When Mg6Pt2In [Immm] is calculated with r2SCAN, the density of states at the Fermi energy is 0.40 per eV per atom. When strontium scandate [Ama2] ((010) plane strained biaxially by +1%) is calculated with HISS, the calculated band gap Eg is 5.7 eV. When YO(NO3) [Aem2] is calculated with r2SCAN, the non-SOC r2SCAN band gap is 3.38 eV. We ran r2SCAN on a Sb atom occupying a Mg lattice site (SbMg) in BaMgS₄Si [P2₁/m] (1 out of 4) and found that its substitution energy E_sub is 4.1 eV. We ran r²SCAN+U on BaMn2FeSi2O9 [C2] and found that its principal EFG component Vzz at the Ba site is -9.30 ×10²¹ V/m², its electric field gradient asymmetry η at the barium nucleus is 0.32, its unsigned quadrupole coupling constant (QCC) of Ba is 53.1 MHz, its highest nuclear quadrupole resonance frequency of barium is 27.0 MHz, its principal EFG component Vzz at the Fe site is -1.40 ×10²¹ V/m² and its electric field gradient asymmetry η at the iron nucleus is 0.43. We ran r2SCAN on C₂NO₃Ti₆ [C2/m] and found that its cell volume per atom is 10 Å³ per atom. We ran r²SCAN+rVV10 on Ba₇Cl₁₂I₂ [P6̄] and found that its E_form is -2.9 eV per atom. When glassy Zn-In-O (cation ratio Zn:In = 59:41) is calculated with r²SCAN+rVV10 (remark: a learned potential made the glass), the mass density (ρ) is 6.16 g/cm^3. We ran PBEsol on Sc3IrGaAl2Ge2 [Amm2] and found that its density of states within about 0.2 eV of the Fermi energy is 0.283 states/eV per atom, its VRH shear modulus G is 77.84 GPa, its modulus of elasticity (Hill average) is 190.6 GPa, its VRH Poisson's ratio is 0.224, its longitudinal wave speed cL in a polycrystal is 5.830 km/s and its polycrystalline shear wave velocity is 3.476 km/s. When C₆H₄N₃NaO₃S [P2₁/c] is calculated with r²SCAN+rVV10, the effective mass of holes along c* is 8.2 m_e and the hole eff. mass (b direction) is 23 m_e. We ran r²SCAN+U+rVV10 on C₁₂H₂₂Cl₂CoN₂O₁₂ [P1̄] and found that its E_VBM − E_VBM(opposite spin) is 0.15 eV and its E_CBM(opposite spin) − E_CBM is 0.00 eV. We ran r2SCAN on Ba₂BrIO [C2/m] (with the lattice vectors of Sr₂OBrI) (remark: without LO-TO splitting) and found that its highest phonon wavenumber at q = 0 (without LO–TO splitting) is 437 1/cm.